{"formula": "Mg2(AsO4)F", "sg": "Cc", "xc": "r²SCAN", "remark": "signs depend on the cell's orientation", "e31 [C/m2]": -0.29, "e32 [C/m2]": -0.12, "e33 [C/m2]": 0.01, "e35 [C/m2]": 0.13}
{"formula": "Ca3 In2 O6", "sg": "Pmc2_1", "xc": "r²SCAN", "remark": "signs depend on the cell's orientation", "e15 [C/m2]": 0.01, "e24 [C/m2]": -0.09, "e31 [C/m2]": 0.06, "e32 [C/m2]": -0.33, "e33 [C/m2]": -0.98}
{"formula": "CuCr4VSe8", "sg": "F-43m", "xc": "r²SCAN and HSE06", "remark": "signs depend on the cell's orientation", "e14 [C/m2]": 0.09}
{"formula": "I1 Np1 O5", "sg": "Pna2_1", "xc": "r²SCAN and HSE06", "remark": "signs depend on the cell's orientation", "e15 [C/m2]": -0.47, "e24 [C/m2]": -0.38, "e31 [C/m2]": -0.53, "e32 [C/m2]": -0.27, "e33 [C/m2]": -0.81}
{"formula": "GaGeAsSe", "sg": "P3m1", "xc": "r²SCAN+rVV10 and r²SCAN", "remark": "signs depend on the cell's orientation", "e15 [C/m2]": 0.05, "e22 [C/m2]": 0.10, "e31 [C/m2]": 0.14, "e33 [C/m2]": 0.01}
{"formula": "germanium dioxide", "sg": "Ima2", "xc": "r²SCAN", "remark": "signs depend on the cell's orientation", "e15 [C/m2]": 0.10, "e24 [C/m2]": 0.07, "e31 [C/m2]": 0.36, "e32 [C/m2]": 0.20, "e33 [C/m2]": -0.29}
{"formula": "Ag2 Ba2 F2 S1 Te1", "sg": "P4mm", "xc": "r²SCAN", "remark": "signs depend on the cell's orientation", "e15 [C/m2]": 0.08, "e31 [C/m2]": -0.01, "e33 [C/m2]": 0.01}
{"formula": "Ge1 O1 S2 Sr1", "sg": "P2_12_12_1", "xc": "r²SCAN", "remark": "signs depend on the cell's orientation", "e14 [C/m2]": -0.16, "e25 [C/m2]": -0.07, "e36 [C/m2]": -0.09}
{"formula": "Bi1 Nb3 O24 P6", "sg": "R3", "xc": "r²SCAN", "remark": "signs depend on the cell's orientation", "e11 [C/m2]": 0.01, "e14 [C/m2]": 0.05, "e15 [C/m2]": 0.07, "e22 [C/m2]": 0.13, "e31 [C/m2]": 0.24, "e33 [C/m2]": 0.07}
{"formula": "O11 Sr6 Ta2", "sg": "P1", "xc": "r²SCAN", "remark": "signs depend on the cell's orientation", "e31 [C/m2]": -0.03, "e32 [C/m2]": 0.04, "e33 [C/m2]": -0.03, "e34 [C/m2]": 0.01, "e35 [C/m2]": 0.04, "e36 [C/m2]": -0.03}
{"formula": "NbIrSe4", "sg": "Cm", "xc": "r²SCAN+rVV10 and r²SCAN", "remark": "signs depend on the cell's orientation", "e11 [C/m2]": -0.07, "e12 [C/m2]": -0.05, "e13 [C/m2]": 0.23, "e15 [C/m2]": -0.03, "e24 [C/m2]": 0.47, "e26 [C/m2]": -0.38}
{"formula": "monoclinic Cu2SiS3", "sg": "Cc", "xc": "r²SCAN", "remark": "signs depend on the cell's orientation", "e31 [C/m2]": 0.07, "e32 [C/m2]": 0.02, "e33 [C/m2]": 0.13, "e35 [C/m2]": -0.02}